Calculated properties

r2SCAN+rVV10 predicts that trigonal TlPmCdCl₆ (space group P3̄1c) has an effective mass of conduction electrons within the a–b plane of 0.69 m₀ and an effective electron mass in the c direction of 1.6 m₀. r2SCAN gives hexagonal CaP (space group P6̄m2) a refractive index for light polarized perpendicular to the c axis of 2.438 and an index of refraction for c-polarized light of 3.270. r2SCAN+rVV10 gives rhombohedral CdIn₄As₄Se (space group R3m) (at a temperature of 600 K) a median free path ℓ of the phonons that carry heat of 66 nm, a median vg (heat carriers) of 2.0 km s⁻¹ and a thermal-conductivity-weighted median phonon lifetime of 29 ps. r2SCAN gives monoclinic ordered Ga₀.₄Al₀.₆As (space group Cm) a lowest Γ-point phonon frequency excluding acoustic modes (imaginary reported as negative) of 76.20 cm⁻¹. r2SCAN+rVV10 shifted to the HSE06 gap predicts that triclinic C₁₆H₈N₂ (space group P1̄) has a calculated absorption onset relative to the band gap of 0.08 eV, a threshold energy for direct absorption of 10 per micrometer of 2.12 eV and an ideal solar cell efficiency for a 0.5 μm thick absorber with direct absorption only of 17.5 %. r2SCAN predicts that Hf2RhIr (space group Cmcm) has a L* of 75, an a* (CIELAB colour) of 2, a color parameter b* of 7 and a C* of 7. r2SCAN gives monoclinic NaHfO(PO₄) (space group C2/c) an average Bader volume of Na of 8.8 Å³, an average Bader volume of Hf of 10.0 Å³, an average Bader volume of P of 2.8 Å³ and an average Bader volume of O of 15.9 Å³. r2SCAN gives Sr3Al2Si2 (space group Immm) a ħω_p (r²SCAN) of 2.34 eV, a r2SCAN resistivity of a square wire of width 8 nm at room temperature of 48.7 μΩ·cm, a r2SCAN electron-phonon resistivity at 77 K in the Ziman approximation of 7.81 μΩ·cm, a τ_Drude (300 K, r2SCAN) of 16.0 fs, a phonon-limited (1/ρ)(dρ/dT) at room temperature of 0.372 % per K and a resistivity anisotropy ρ_max/ρ_min (r2SCAN) of 16.85. r2SCAN+rVV10 gives orthorhombic CuInZrTe₂Se (space group Cmcm) a DOS at EF with SOC of 0.013 per eV per atom. r2SCAN+rVV10 predicts that rhombohedral AgNb₃VS₈ (space group R3m) has an occupied S 3p band centre relative to EF of -3.47 eV. r2SCAN+rVV10 gives rhombohedral ordered Sr₀.₇₅Ca₀.₂₅I₂ (space group R3̄m) a shortest Ca–I distance of 3.16 Å and a shortest Sr–I distance of 3.26 Å. r2SCAN+rVV10 predicts that trigonal NbVCSe₂ (space group P3m1) has an average Bader volume of Nb of 11.7 Å³, an average Bader volume of V of 8.6 Å³, an average Bader volume of C of 11.8 Å³ and an average Bader volume of Se of 24.3 Å³. r2SCAN shifted to the HSE06 gap predicts that triclinic K₄Na₂Pd(HIO₆)₂·8H₂O (space group P1̄) has a threshold energy for direct absorption of 1 per micrometer of 4.38 eV, a calculated absorption onset relative to the band gap of 0.51 eV, a threshold energy for direct absorption of 10 per micrometer of 5.45 eV, a direct contribution to the absorption coefficient at 589 nm of 0.00 per μm and an ideal solar cell efficiency for a 0.5 μm thick absorber with direct absorption only of 0.0 %. r2SCAN predicts that monoclinic Ba₃Au₂In₄ (space group C2/m) has a 450 nm reflectance of 47 %, a 550 nm reflectance of 58 %, a 633 nm reflectance of 58 % and a 650 nm reflectance of 57 %. PBEsol gives tetragonal RuWO₅ (space group I4mm) a magnetization M of 0.1 μB/atom. SevenNet-0 (machine-learned potential) gives tetragonal Sr₅Bi₂OS (space group P4/mmm) a C44 of 3.30 GPa, a polycrystalline Poisson's ratio ν (Hill average) of 0.377, a polycrystalline P-wave velocity of 3.242 km s⁻¹, a vt (polycrystal) of 1.442 km s⁻¹ and a θD from elastic constants of 152.5 K. r2SCAN gives MnHfTi4N5 (space group P4/nmm) a formation energy from the elements of -1.7 eV atom⁻¹. r2SCAN predicts that cubic Hf3N4 (space group I-43d) (remark: without LO-TO splitting) has a highest phonon wavenumber at q = 0 (without LO–TO splitting) of 702 cm⁻¹. r2SCAN predicts that La3ZnAlS7 (space group P63) has a calculated smallest direct band-gap energy Eg,dir of 2.94 eV. r2SCAN with HSE06 band edges gives a substitutional hafnium impurity at the gallium site (Hf(Ga)) in monoclinic Ga₂O₃ (Wyckoff position 4i (0.34, 0, 0.19)) (remark: further charges may be stable) a (+/0) charge transition level below the CBM of 0.03 eV. r2SCAN+rVV10 gives Rh(111) deposited on LaOBr(001) (remark: this method failed a lab check: a work of adhesion's change between two substrates) a reversible work per unit area to separate the interface into two free surfaces of 0.59 J m-2, a work of adhesion (lesser of the work of separation and twice the metal surface energy) of 0.59 J m-2 and a Young contact angle θY of 141 deg. r2SCAN+rVV10 gives the (0001) surface of 2H-VSe2 (space group P63/mmc) a VBM depth below vacuum of 5.9 eV. HSE06 predicts that interstitial La in LaSbO4 (space group P21/c) (remark: further charges may be stable) has a (3+/+) charge transition level above the VBM of 3.57 eV and a (3+/+) charge transition level below the CBM of 1.39 eV. r2SCAN gives tetragonal BaRh₂P₂ (space group I4/mmm) a mean ε2 over 800–2500 nm (interband only, no Drude term) of 15. r2SCAN+rVV10 gives rhombohedral ThTa₆Cl₁₈ (space group R3̄) a calculated band gap of 1.5 eV. SCAN predicts that monoclinic LaYMo₂N₆ (space group Pm) (+2.4% strain along the [001] axis, no transverse cell relaxation) has a calculated band gap of 1.5 eV. TPSS predicts that rhombohedral Ag₂HfSO₆ (space group R3) has a formation energy from the elements of -1.2 eV atom⁻¹. r2SCAN gives Cr2MnRuN (space group Amm2) an electronic DOS at the Fermi energy of 0.57 per eV per atom. r2SCAN gives orthorhombic LiCrUS₄ (space group Imma) a magnetization of 0.39 T and an electron spin polarisation at εF of 100 %. r2SCAN+rVV10 predicts that the Pt₂Si(100) [I4/mmm]/CdSe(100) [F4̄3m] interface has a minimum interfacial distance of 2.44 Å and an interface dipole of -0.73 eV. r2SCAN gives tetragonal La₂Pd₄AgGa₃ (space group P4̄m2) an electronic DOS at the Fermi energy of 0.56 per eV per atom. r2SCAN gives tetragonal YScCu₂ (space group P4/mmm) a rigidity modulus of 38.9 GPa, a Young's modulus of elasticity of 101 GPa, a Poisson's ratio (μ) of 0.30, a D_calc of 5.77 g/cm^3, a bulk modulus B of 83.9 GPa and a universal elastic anisotropy index of 0.03.